First-principles data

[rigid-ion Morse (force field)] GeSiO4 in P-3m1, no. 164: unit-cell volume = 226.8 Å³, number of atoms in the cell = 12, volume per atom = 18.90 Å³
[r²SCAN+D3(BJ)] CuS2C2O6F6 in P-1: unit-cell volume = 208.2 Å³, number of formula units Z = 1
[r2SCAN] PtCo3N in Pm-3m, no. 221: unit-cell volume = 54.45 Å³, number of formula units Z = 1
[optB86b-vdW] 4H-tin diselenide in P63mc, no. 186: unit-cell volume = 157.1 Å³, number of formula units Z = 2